compound & space group & theory & result \\
\hline
ordered Hf₁.₅Zr₀.₅Pd₃Ag & I4mm & PBEsol & conventional cell volume 405.8 Å³; number of atoms in the cell 24 \\
Zr₃O & R32 & PBE & conventional cell volume (hexagonal axes) 866.8 Å³; number of formula units Z 12 \\
SrHfO3 & Pnma & PBEsol & conventional cell volume (Z = 4) 269.6 Å³; volume per atom 13.48 Å³ \\
Sn₂GeSiO₈ & I4̄ & PBE & conventional cell volume 258.4 Å³; number of formula units Z 2 \\
Na₂KAs & Fm3̄m & r2SCAN & conventional cell volume (Z = 4) 394.2 Å³ \\
Ba₂CPNBr₂ & Cm & PET-OMat-S (machine-learned potential) & conventional cell volume 442.1 Å³; number of formula units Z 2 \\
XeN₂O₄F₂ & P1̄ & SCAN+rVV10 & conventional cell volume (Z = 1) 132.8 Å³ \\
In₃Y₄Te₉ & R3̄m & vdW-DF3-opt2 & conventional cell volume (hexagonal axes) 1570 Å³; number of atoms in the cell 48; volume per atom 32.71 Å³ \\
Al₂Te₅ & I4/m & PET-OMAD-S (machine-learned potential) & conventional cell volume 425.6 Å³; number of atoms in the cell 14 \\
Al₂Zn₄Ag & C2/m & r2SCAN & conventional cell volume 222.6 Å³; number of atoms in the cell 14; volume per atom 15.90 Å³ \\
Co4CuC4 & P-3m1 & r2SCAN & conventional cell volume 79.29 Å³; number of formula units Z 1 \\
NiMgP & P6̄m2 & SCAN & conventional cell volume (3 atoms) 44.08 Å³ \\
Al₄Cu₃La₂Mg & P4̄m2 & PBEsol & conventional cell volume (Z = 1) 193.9 Å³ \\
SnRhU & P6̄2m & PET-OMat-S (machine-learned potential) & conventional cell volume 190.7 Å³; number of formula units Z 3 \\
NbRhPtPd & I-4m2 & SevenNet-0 (machine-learned potential) & conventional cell volume 124.7 Å³; number of formula units Z 2 \\
V₂NiTe₂O₁₀ & P1̄ & r2SCAN & conventional cell volume (15 atoms) 177.9 Å³ \\